First-principles data

* V2FePt3 (Cmmm): r2SCAN mean net atomic charge of V from Bader analysis 1.18 e, mean net atomic charge of Fe from Bader analysis 0.59 e, mean net atomic charge of Pt from Bader analysis -0.98 e